Computed values

Compound	System	Functional	Remark	Transition level ε(4+/3+) measured down from the CBM [eV]	Transition level ε(+/0) measured from the VBM [eV]	Transition level ε(+/0) measured down from the CBM [eV]
B-ditantalum pentoxide	iron interstitial (Fe_i)	DFT-HSE06	further charges may be stable	4.48	4.40	0.30